{"compound": "In3Ni5Sn2", "space_group": "Cmcm", "method": "GGA-PBEsol", "conventional cell volume [Å³]": 628.2, "number of atoms in the cell": 40, "volume per atom [Å³]": 15.70}
{"compound": "GeO6PbSiSr", "space_group": "Pmmm", "method": "GGA-PBEsol", "cell volume V [Å³]": 106.2, "number of atoms in the cell": 10, "volume per atom [Å³]": 10.62}